DFT results

CuZn2AlTe4 (I-42m)
functional: PBEsol, with the gap widened to HSE06's
ion-clamped dielectric constant (E_g increased to the HSE06 value): 7.6
ε_static (E_g widened to the HSE06 value): 9.8

CuAlS2 (P-4m2), carriers: holes
functional: PBEsol, with the gap widened to HSE06's
ion-clamped dielectric constant (E_g increased to the HSE06 value): 5.6
ε_static (E_g widened to the HSE06 value): 7.7